[rVV10] TiP2O6F2 [P-3m1, no. 164], sheet, 2L: direction-averaged hole mass mh (harmonic mean) = 1.339 m_0
[r2SCAN+rVV10 with HSE06 band edges] P-62m Pd2Ge(10-11) on F-43m ScAuSn(110) (remark: this method failed a lab check: a barrier's change between two metals on one substrate): Schottky barrier Φn = 0.31 eV, Schottky barrier Φp = -0.16 eV